- trigonal Ga1 Np1 O6 Sr1 in P-31c, no. 163: r2SCAN electrons per atom (filled shells, Ga 4s) 0.5, band centre from the valence band top (filled shells, Ga 4s) -6.12 eV, electrons per atom (filled shells, Ga 4p) 0.7, band centre from the valence band top (filled shells, Ga 4p) -3.50 eV, electrons per atom (filled shells, Np 6d) 1.7, band centre from the valence band top (filled shells, Np 6d) -3.29 eV
- orthorhombic Ba2 Pb1 Te3 in Immm, no. 71: r2SCAN shifted to the HSE06 gap with spin–orbit coupling calculated onset above band gap 0.10 eV, onset of direct absorption at 10 per μm 1.88 eV, efficiency of an ideal solar cell 0.5 μm thick by direct absorption 24.2 %
- monoclinic Co2 O5 P1 in C2/c, no. 15, at 600 K: r2SCAN+U median free path (heat carriers) 7.2 nm, median speed (heat carriers) 3.5 km/s, median lifetime (heat carriers) 2.3 ps
- cubic ordered Cd0.25Hg0.75S in P-43m, no. 215, -1.5% biaxial strain in the (110) plane: r2SCAN volume 25.6 Å³ per atom
- monoclinic Ag2 Ga2 Mg5 in C2/m, no. 12: r2SCAN mean Bader basin volume (Mg) 7.7 Å³, mean Bader basin volume (Ag) 36.4 Å³, mean Bader basin volume (Ga) 31.3 Å³
- monoclinic Cu2 La3 Ni4 in C2/m, no. 12: r2SCAN electrons per atom (filled shells, Cu 3d) 9.7, band centre from the Fermi level (filled shells, Cu 3d) -3.30 eV
- Ba2Ti2Te5 in Pm: r2SCAN (remark: the magnetic order is undecided) largest atomic moment 0.95 μB, magnetisation 0.08 T, size of the spin polarisation at Fermi level 68 %, lead of parallel spins over the best other order 0.0 meV per magnetic atom
- rhombohedral Bi1 Na2 Nb1 O6 (11-23) surface in R3, no. 146: r2SCAN surface energy 0.85 J/m²
- monoclinic N4 Sr1 Ta2 in P2_1, no. 4: HSE06 (remark: without LO-TO splitting) top optical phonon 1012 cm⁻¹
- monoclinic Pd6 Rh1 Ta2 in C2/m, no. 12: r2SCAN states at the Fermi level 0.50 per eV per atom
- hexagonal Rh3 Y1 (11-24) surface in P6_3/mmc, no. 194: r2SCAN work function 4.09 eV
- orthorhombic Bi2 Cs2 Li1 Lu1 in Ibam, no. 72: r2SCAN+rVV10 field gradient Vzz (Cs) -1.16 ×10²¹ V/m², field gradient's asymmetry (Cs) 0.16, quadrupole coupling size (Cs) 0.096 MHz, highest NQR line (Cs) 0.021 MHz, field gradient Vzz (Li) 0.066 ×10²¹ V/m², field gradient's asymmetry (Li) 0.74